First-principles data

We ran r2SCAN on 8-manganese tetraphosphide and found that its bulk modulus K is 143 GPa.

When Ca2Ge2Si (C2/m) is calculated with r2SCAN, the bulk modulus K is 51 GPa.

We ran r2SCAN on ZrMn$_6$AlSn$_5$ (P$\bar{6}$m2) and found that its bulk modulus K is 72 GPa.

We ran PBEsol on NaY$_2$Hf$_4$C$_2$N$_5$ (R$\bar{3}$m) and found that its bulk modulus K is 164 GPa.

We ran r²SCAN+U on Li$_2$Co(PO$_4$)F (Pnma) and found that its bulk modulus K is 96 GPa.

When Ti$_6$Si$_2$B (P$\bar{6}$2m) is calculated with r2SCAN, the bulk modulus K is 158 GPa.

We ran PBEsol on Sn3Ge (Pmn21) and found that its bulk modulus K is 46 GPa.

We ran r2SCAN on MgTa$_3$S$_6$ (P6$_3$22) and found that its bulk modulus K is 80 GPa.

When Cd$_2$SnGeP$_2$Sb$_2$ (C2) is calculated with PBEsol, the bulk modulus K is 54 GPa.

We ran r2SCAN on Cu$_2$SeS$_3$ (Pm) and found that its bulk modulus K is 82 GPa.

When BaIrGeO6 (P312) is calculated with MACE-MPA-0 (machine-learned potential) (remark: not the ground state), the bulk modulus K is 86 GPa.

When Ba$_2$AgZnN (P2$_1$/m) is calculated with r²SCAN+rVV10, the bulk modulus K is 31 GPa.